First-principles data

formula & space group & system & functional & result \\
\hline
cubic Zr3Ni3Sb4 & I-43d, No. 220 & - & HSE06 + SOC & intrinsic S at 300 K -344 μV/K; intrinsic S at 600 K -217 μV/K; intrinsic S at 900 K -159 μV/K \\
cubic HfCoNiAl & F-43m, No. 216 & - & DFT (r2SCAN) & N(E_F) including spin-orbit coupling 0.21 per eV per atom; cohesive energy with SOC 5.30 eV/atom \\
Sc4ZnGa & P21/m & - & DFT (r2SCAN) & imaginary dielectric function ε_2 (interband only) at 3 eV 13; imaginary dielectric function ε_2 (interband only) at 5 eV 5.5 \\
Rb3ThNp3Se8 & C2/m & - & r²SCAN+rVV10 & total magnetic moment per atom 0.8 μB per atom \\
tetragonal Ca2Sn3 & P4/mbm, No. 127 & - & DFT (r2SCAN) & formation energy -0.6 eV/atom \\
tetragonal Ag2AuAsS4 & I-4, No. 82 & free holes & HSE06 + SOC & Seebeck coefficient (1e+18 cm⁻³ doping, 300 K) 482 μV/K; Seebeck coefficient (1e+19 cm⁻³ doping, 300 K) 302 μV/K; Seebeck coefficient (1e+20 cm⁻³ doping, 300 K) 199 μV/K; Seebeck coefficient (1e+21 cm⁻³ doping, 300 K) 112 μV/K \\
Sr2Pd3AgBi4 & P-4m2 & neutral Ag interstitial, 30-atom cell, from the pure elements & DFT (r2SCAN) & formation energy 0.9 eV \\
LaGe5 & Immm & - & DFT (r2SCAN) & imaginary dielectric function ε_2 (interband only) at 3 eV 17; imaginary dielectric function ε_2 (interband only) at 5 eV 7.4 \\